Calculated properties

AgCuZnSnSe4 [#82], hole transport / HSE06+SOC / Seebeck coefficient α for a doping density of 1e+18/cm³ at room temperature: 486 μV K⁻¹ / Seebeck coefficient α for a doping density of 1e+19/cm³ at room temperature: 293 μV K⁻¹ / Seebeck coefficient α for a doping density of 1e+20/cm³ at room temperature: 134 μV K⁻¹ / Seebeck coefficient α for a doping density of 1e+21/cm³ at room temperature: 56 μV K⁻¹
Ti2ZnGa [#225] / r2SCAN meta-GGA / optical absorption per unit volume of a small spherical particle in water between 400 and 700 nm: 15 μm²/μm³ / optical absorption per unit volume of a small spherical particle in water between 700 and 1350 nm: 3.9 μm²/μm³